At the PET-OMat-S (machine-learned potential) level, Zr₂TiPd₂Ni₂As₄ [Pm, #6] shows a volume of the unit cell of 185.9 Å³ and a number of formula units Z of 1.

At the EAM (force field) level, Zr₂Al₃ [P4/m, #83] shows a volume of the unit cell of 201.2 Å³, a number of formula units Z of 2 and a volume per atom of 20.12 Å³.

At the r2SCAN meta-GGA level, Na₂WO₄ [Cmcm, #63] shows a volume of the unit cell (Z = 4) of 419.7 Å³.

According to r2SCAN+rVV10, Au₂SbO₃ [P1̄, #2] has a volume of the unit cell of 964.1 Å³ and a number of atoms in the cell of 72.

According to r2SCAN meta-GGA, MnCoZn₂ [I4/mmm, #139] has a volume of the unit cell (Z = 2) of 102.1 Å³.

At the r2SCAN meta-GGA level, antifluorite Rb2O [Fm-3m] shows a volume of the unit cell (12 atoms) of 307.6 Å³ and a volume per atom of 25.63 Å³.

According to r2SCAN meta-GGA, Tc₆N [P3̄1m, #162] has a volume of the unit cell (Z = 1) of 91.42 Å³.

At the r2SCAN meta-GGA level, Fe₄GeAs₃ [Pm, #6] shows a volume of the unit cell (8 atoms) of 111.7 Å³.

According to PBE+D3(BJ), Hf2ZrSSe5 [Cm] has a volume of the unit cell (18 atoms) of 430.5 Å³.

According to r2SCAN+U, Ba₃Cr₂O₈ [C2/c, #15] has a volume of the unit cell (Z = 4) of 815.9 Å³.

According to r2SCAN+U+rVV10, InCrO₃ [R3c, #161] has a volume of the unit cell (hexagonal axes) of 327.6 Å³ and a number of formula units Z of 6.

At the optB88-vdW level, Zr6N [P-31m] shows a volume of the unit cell (Z = 1) of 143.3 Å³ and a volume per atom of 20.47 Å³.